Task: estimate the DFT-PBE result for orthorhombic W3Mo in Ama2, orthorhombic.
Answer: unit-cell volume (16 atoms) 261.3 Å³ and volume per atom 16.33 Å³

Task: estimate the DFT (LDA) result for cubic InZr3B in Pm-3m, cubic.
Answer: unit-cell volume (Z = 1) 96.28 Å³ and volume per atom 19.26 Å³

Task: estimate the DFT (LDA) result for triclinic HZn2PO5 in P-1, triclinic.
Answer: unit-cell volume (Z = 2) 185.0 Å³

Task: estimate the SevenNet-l3i5 (machine-learned potential) result for monoclinic PdMnO4 in P21/c, monoclinic.
Answer: unit-cell volume (12 atoms) 126.7 Å³ and volume per atom 10.56 Å³

Q: What does DFT (LDA) give for BeSO4 in I-4?
A: The unit-cell volume is 135.4 Å³ and the number of atoms in the cell is 12.

Task: estimate the PET-OMat-S (machine-learned potential) result for cubic ZnPd4Hf in F-43m, cubic.
Answer: unit-cell volume 400.5 Å³ and number of formula units Z 4

Task: estimate the r²SCAN+U result for Ba3U2NpO9 in C2/m.
Answer: unit-cell volume (Z = 2) 523.2 Å³

Task: estimate the DFT-PBEsol result for orthorhombic Cd5S2Te3 in Imm2, orthorhombic.
Answer: unit-cell volume 599.6 Å³ and number of atoms in the cell 20

Q: What does DFT (LDA) give for trigonal CrWTaC in P-3m1, trigonal?
A: The unit-cell volume is 100.5 Å³ and the number of atoms in the cell is 8.

Task: estimate the DFT-PBEsol result for TiNbBi in P4/nmm.
Answer: unit-cell volume 115.4 Å³, number of atoms in the cell 6 and volume per atom 19.23 Å³

Q: What does DFT-r2SCAN give for monoclinic Nb3La2Si4 in P21/c, monoclinic?
A: The unit-cell volume (18 atoms) is 351.7 Å³.

Task: estimate the DFT-r2SCAN result for orthorhombic Rh2ScSi in Cmcm, orthorhombic.
Answer: unit-cell volume (Z = 4) 238.2 Å³

Task: estimate the DFT-PBE result for orthorhombic Al2CoY in Cmcm, orthorhombic.
Answer: unit-cell volume 284.6 Å³ and number of formula units Z 4

Task: estimate the DFT-PBE result for trigonal TiZr2C3 in P-3m1, trigonal.
Answer: unit-cell volume (6 atoms) 72.74 Å³

Task: estimate the r²SCAN+U+rVV10 result for monoclinic Mn2PbO4 in P21/m, monoclinic.
Answer: unit-cell volume (Z = 2) 187.3 Å³

Q: What does DFT-HSE06 give for Hg7Se2Te5 in R3m?
A: The unit-cell volume (hexagonal axes) is 1413 Å³ and the number of atoms in the cell is 42.

Task: estimate the DFT-r2SCAN result for SrY2ZnO5 in P21/m.
Answer: unit-cell volume 265.7 Å³, number of formula units Z 2 and volume per atom 14.76 Å³

Q: What does r²SCAN+U+rVV10 give for monoclinic VSn3O5 in P21/c, monoclinic?
A: The unit-cell volume is 1110 Å³ and the number of formula units Z is 8.

Q: What does PET-OMat-S (machine-learned potential) give for GePbSi2C3Sn in Cm?
A: The unit-cell volume (16 atoms) is 259.0 Å³.

Task: estimate the DFT-r2SCAN result for orthorhombic SnHf3N in Cmcm, orthorhombic.
Answer: unit-cell volume (20 atoms) 349.9 Å³

Task: estimate the DFT (LDA) result for cubic Zr3MgN in Pm-3m, cubic.
Answer: unit-cell volume (Z = 1) 87.79 Å³

Task: estimate the r²SCAN+SOC result for tetragonal AlNb in P4/mmm, tetragonal.
Answer: unit-cell volume (2 atoms) 33.46 Å³

Q: What does PET-MAD-S 1.6 (machine-learned potential) give for hexagonal Nb2Ti7 in P-6m2, hexagonal?
A: The unit-cell volume is 157.1 Å³, the number of atoms in the cell is 9 and the volume per atom is 17.45 Å³.

Task: estimate the DFT-PBEsol result for cubic AlLiSi in F-43m, cubic.
Answer: unit-cell volume (12 atoms) 204.8 Å³ and volume per atom 17.07 Å³